First-principles data

r²SCAN+rVV10 gives CsYMnSe$_3$ (space group No. 63) a unit cell volume (24 atoms) of 724.3 Å³.

DFT (PBE) gives dicalcium silicide (space group No. 225) a volume of the unit cell (Z = 4) of 369.2 Å³.

rev-vdW-DF2 gives h-BN (space group P63/mmc) a volume of the conventional unit cell (4 atoms) of 35.72 Å³.

r2SCAN meta-GGA gives CuPt2Si (space group C2/m) a cell volume V of 218.3 Å³ and a number of atoms in the cell of 16.

AM05 gives LaAu$_2$Zn$_2$ (space group No. 139) a conventional cell volume (Z = 2) of 199.2 Å³.

MACE-MPA-0 (machine-learned potential) gives Ni7GaP2 (space group I4/mmm) a unit-cell volume (20 atoms) of 236.2 Å³ and a volume per atom of 11.81 Å³.

vdW-DF3-opt2 predicts that CuScS$_2$ (space group No. 156) has a cell volume of 71.80 Å³ and a number of atoms in the cell of 4.

r2SCAN meta-GGA predicts that Rb$_6$O$_2$ClBr (space group No. 65) has a conventional cell volume of 640.1 Å³ and a number of formula units Z of 2.